{"compound": "AlY3O6", "space_group": "Cmc21, #36", "system": "chlorine atom occupying an oxygen lattice site, site at 0 0.45 0.71, multiplicity 4, Wyckoff letter a", "method": "r2SCAN with HSE06 band edges", "emission width at 300 K (hole capture at charge 0) [eV]": 0.76}
{"compound": "CuRuCaSi2", "space_group": "C2, #5", "method": "MACE-MPA-0 (machine-learned potential)", "energy of formation [eV/atom]": -0.55}
{"compound": "CrLiGe2O6", "space_group": "C2/c, #15", "method": "r2SCAN+U", "elastic constant (C11) [GPa]": 182, "elastic constant (C12) [GPa]": 89.7, "elastic constant (C13) [GPa]": 99.8, "elastic constant (C22) [GPa]": 156, "elastic constant (C23) [GPa]": 70.3, "elastic constant (C33) [GPa]": 213}
{"compound": "C10H16O5", "space_group": "P-1, #2", "method": "r2SCAN+SOC", "valence spin splitting [meV]": 0.00, "valence spin splitting coefficient α [eV Å]": 0.00, "conduction spin splitting [meV]": 0.00, "conduction spin splitting coefficient α [eV Å]": 0.00}